Simulation summary

When orthorhombic SrRuO3 (SRO) (Pnma) is calculated with PBEsol+DMFT, the largest lasting moment of a d shell in the paramagnet is 1.180 μB, the largest instantaneous moment of a d shell is 1.844 μB and the mass enhancement of the quasiparticles is 2.486.
When rhombohedral VGaS2 (R-3m) is calculated with PBEsol+DMFT, the largest lasting moment of a d shell in the paramagnet is 0.387 μB, the largest instantaneous moment of a d shell is 1.885 μB and the mass enhancement of the quasiparticles is 1.343.
When cubic Ba2CaFeO6 (Fm-3m) is calculated with PBEsol+DMFT, the largest lasting moment of a d shell in the paramagnet is 2.633 μB and the largest instantaneous moment of a d shell is 2.943 μB.
We ran PBEsol+DMFT on tetragonal Ba4CuAgAu2O8 (I4/mmm) and found that its largest lasting moment of a d shell in the paramagnet is 0.087 μB, its largest instantaneous moment of a d shell is 0.793 μB and its mass enhancement of the quasiparticles is 1.014.
We ran PBEsol+DMFT on tetragonal WFePt2(110) surface (P4/mmm) (7.7 Å thick layer) and found that its largest lasting moment of a d shell in the paramagnet is 2.834 μB and its largest instantaneous moment of a d shell is 2.950 μB.
When cubic Ca4Ru (Pm-3m) is calculated with PBEsol+DMFT, the largest lasting moment of a d shell in the paramagnet is 0.109 μB, the largest instantaneous moment of a d shell is 1.156 μB and the mass enhancement of the quasiparticles is 1.051.
When hexagonal Fe3Ir (P6_3/mmc) (ε_biax = -1.5% in the (0001) plane) is calculated with PBEsol+DMFT, the largest lasting moment of a d shell in the paramagnet is 0.399 μB, the largest instantaneous moment of a d shell is 1.885 μB and the mass enhancement of the quasiparticles is 1.529.
We ran PBEsol+DMFT on cubic Hf2MnRu (Fm-3m) (same cell size and shape as Ta2MnRu) and found that its largest lasting moment of a d shell in the paramagnet is 0.490 μB, its largest instantaneous moment of a d shell is 1.862 μB and its mass enhancement of the quasiparticles is 1.377.
When orthorhombic V8NiPd (Cmmm) is calculated with PBEsol+DMFT, the largest lasting moment of a d shell in the paramagnet is 0.444 μB, the largest instantaneous moment of a d shell is 1.994 μB and the mass enhancement of the quasiparticles is 1.390.
We ran PBEsol+DMFT on cubic perovskite TlNiF3 (Pm-3m) (ε_biax = -1% in the (110) plane) and found that its largest lasting moment of a d shell in the paramagnet is 1.935 μB and its largest instantaneous moment of a d shell is 1.952 μB.
When Pd at the Si position in β-silicon nitride (P6_3/m) (1 of 18 replaced) is calculated with PBEsol+DMFT, the largest lasting moment of a d shell in the paramagnet is 0.387 μB and the largest instantaneous moment of a d shell is 1.135 μB.
When tetragonal MnAu7 (I4/mmm) is calculated with PBEsol+DMFT, the largest lasting moment of a d shell in the paramagnet is 3.903 μB and the largest instantaneous moment of a d shell is 3.971 μB.